First-principles data

Bi₂NiTi₄ (No. 140); DFT-r2SCAN; Ni–Ni nearest-neighbor distance: 2.39 angstrom; dNN(Ti–Ni): 2.56 angstrom; dNN(Ti–Bi): 2.96 angstrom
aluminium tetraoxycarbide (Al₄CO₄) (No. 36), missing oxygen atom, on the 4a site, fractional coordinates 0, 0.2, 0.84; r2SCAN with HSE06 band edges; ZPL (e⁻ capture at q = +1): 2.92 eV; relaxation energy for electron capture in charge state +1: 1.20 eV; mean phonon energy Eph for capture of an electron by the +1 charge state: 59 meV; lower bound on the electron–phonon coupling strength (Huang–Rhys S) for electron capture at defect charge +1: 20.3; classical energy barrier to non-radiative electron capture by the defect in charge state +1: 0.62 eV; free-to-bound emission peak (radiative electron capture, initial q = +1): 1.72 eV
Zn₁₅Ag₂Ba₂ (No. 166); DFT-r2SCAN; perceptual lightness L*: 87; a* coordinate in CIELAB color space: 0.00; b*: -1; colour coordinate C* (CIELAB): 1
cubic yttrium sesquioxide, calcium–vacancy complex (Ca_Y–v_Y); DFT-r2SCAN (remark: Ca_Y–v_Y(-4) may not be converged); complex binding energy (energy cost of separating the pair) for Ca_Y[-1] + v_Y[-3] → (Ca_Y–v_Y)[-4]: -0.93 eV
BaIn2CrF8 (P-1); r2SCAN+U; single-crystal elastic constant C44: 18.6 GPa; single-crystal elastic constant C55: 21.3 GPa; single-crystal elastic constant C66: 28.1 GPa; single-crystal elastic constant C14: 0.1 GPa; single-crystal elastic constant C15: -12.9 GPa; single-crystal elastic constant C16: -10.2 GPa
PaO(PO4) (C2/c); DFT-r2SCAN; hull distance: 0.0 meV atom⁻¹; cohesive energy per atom: 6.58 eV atom⁻¹; density: 5.14 g/cm³; formation energy per atom including spin-orbit coupling: -3.174 eV atom⁻¹
P63/mmc Ta4AlC3(0001) on F-43m GaP(100), fit 2; r2SCAN+rVV10 with HSE06 band edges (remark: this method failed a lab check: a barrier's change between two metals on one substrate); barrier height ΦBn: 1.50 eV; barrier height ΦBp: 0.713 eV
BaSi4O9 (P321); diffusion Monte Carlo on cohesion (with LDA's fixed nodes, against r2SCAN); change in cohesive energy on going from DFT to diffusion QMC: -0.01 eV atom⁻¹
dicesium disulfide (Cs₂S₂) (No. 71); r2SCAN+rVV10; hull distance: 12 meV atom⁻¹; cohesive energy per atom: 3.08 eV atom⁻¹; density: 3.30 g/cm³; vs experimental value: density = 3.83 g/cm³
Zr3Fe2Ir (P4/mmm); DFT-r2SCAN; Drude plasma frequency: 4.06 eV; RMS Fermi velocity: 4.27 ×10⁵ m/s; resistivity–mean free path product (ρλ): 14.7 ×10⁻¹⁶ Ω m²; plasma frequency along the direction where it is lowest: 3.90 eV; maximum plasma frequency: 4.14 eV; ρλ along the most favorable axis: 13.6 ×10⁻¹⁶ Ω m²
YbTm₂S₄ (No. 62); DFT-r2SCAN; single-crystal elastic constant C44: 25.8 GPa; single-crystal elastic constant C55: 40.0 GPa; single-crystal elastic constant C66: 53.0 GPa
SiO2 (Pmmn); DFT-r2SCAN; Bader partial charge averaged over Si sites: 3.38 e; Bader partial charge averaged over O sites: -1.69 e
Al₂ScN₃ (No. 44); DFT-PBEsol; incompressibility: 180 GPa
CdFe₃C₄O₁₂ (No. 1); r2SCAN+U; energy separation between the spin-up and spin-down valence band maxima: 0.08 eV; E_CBM(opposite spin) − E_CBM: 0.00 eV
GaTeCl (No. 58); r2SCAN+rVV10; ΔHf: -0.88 eV atom⁻¹
I-42d CdSnAs2(110) on P-4m2 InGaAs2(100) [zincblende (110)]; DFT-HSE06 (remark: not checked against measurements); VBM of CdSnAs₂ relative to InGaAs₂: 0.01 eV; CBM of CdSnAs₂ relative to InGaAs₂: -0.39 eV
PbTi2O5 (Pmmn); DFT-r2SCAN; temperature derivative of the valence band maximum energy at 300 K without thermal expansion: 0.53 meV/K; zero-point renormalization of the valence band maximum at fixed lattice parameters: 255 meV; VBM renormalization at 300 K without thermal expansion: 351 meV
Au(111) contact to single-layer MoSi₂N₄; r2SCAN+rVV10; unrelaxed interfacial cleavage energy: 0.490 J/m^2; equilibrium interlayer distance deq: 3.18 angstrom; contact work function: 5.32 eV; vacuum level shift on adding the 2D layer: -0.988 eV
RhMoV (No. 129); DFT-r2SCAN; average interband contribution to Im(ε) in the 800–2500 nm range: 58
MgIn3Ga2O8 (Imm2); r2SCAN-L; cell volume per atom: 12.4 Å3/atom
NpNiAgO₆ (No. 163); r2SCAN+U; net magnetization: 0.008 T; spin polarization ratio at the Fermi level: 12 %
Mn2Au10AlIn (I4/mmm), no spin; DFT-PBEsol; computed band gap Eg: 0.00 eV
Sc₆AgS₄ (No. 63); DFT-r2SCAN; Bader partial charge averaged over Ag sites: -2.23 e; Bader partial charge averaged over Sc sites: 1.48 e; Bader partial charge averaged over S sites: -1.66 e
ZnTi₄C₃ (No. 194); DFT-r2SCAN; Ti 3d electron count per atom (filled states): 2.8; occupied Ti 3d band centre relative to EF: -2.68 eV; Zn 3d electron count per atom (filled states): 10; occupied Zn 3d band centre relative to EF: -6.79 eV; C 2p electron count per atom (filled states): 3.4; occupied C 2p band centre relative to EF: -3.27 eV
amorphous Sb57S43; r2SCAN+rVV10 (remark: a learned potential made the glass); dielectric constant (electronic part): 13.1; static dielectric constant: 29.1
disodium tin hexahydroxide (Na₂Sn(OH)₆) (No. 148); r2SCAN and r2SCAN+rVV10 (remark: has imaginary modes); ε_inf: 2.55; index of refraction: 1.60; optical anisotropy Δn: 0.006; below-gap reflectance: 0.053; electronic contribution to the polarizability: 11.3 Å³ per formula unit; highest polar longitudinal optical phonon frequency: 3773 cm-1; vs experimental value: refractive index = 1.582 (at 589 nm, greatest principal value)
NbYSi (No. 129); PBEsol+DMFT; largest persistent d-electron local moment in the paramagnet: 0.073 Bohr magnetons; largest instantaneous d-shell magnetic moment: 1.724 Bohr magnetons; quasiparticle mass enhancement: 1.030
thortveitite-type manganese(II) diarsenate; r2SCAN+U (remark: has imaginary modes); min. phonon freq. (imag. as negative): -66 cm-1; highest lattice vibrational frequency: 1018 cm-1; highest LO phonon frequency at Γ: 1018 cm-1
LiHfZrRh2CuSn2 (R3m); r2SCAN+rVV10; G-modulus: 48 GPa; elastic modulus: 130 GPa
Al₄AuNiY₂ (No. 38); DFT-r2SCAN; single-crystal elastic constant C44: 61.4 GPa; single-crystal elastic constant C55: 62.5 GPa; single-crystal elastic constant C66: 103 GPa
Bi2MnTe4 (R-3m), at 300 K; r2SCAN+rVV10; κ-weighted median phonon group velocity for transport along the least conductive direction: 0.73 km/s; median τ of heat-carrying phonons along the direction of lowest κ: 50 ps
lithium iron(III) diphosphate (LiFeP₂O₇) (No. 5); r2SCAN+U; density of states effective mass for electrons: 25 mₑ; effective density of states in the conduction band at 300 K: 3.1e+21 cm^-3; spacing of the two lowest conduction bands in the spin channel of the CBM: 0.01 eV; mh*: 3.9 mₑ; DOS effective mass m*_DOS (holes): 6.0 mₑ; NV (300 K): 3.7e+20 cm^-3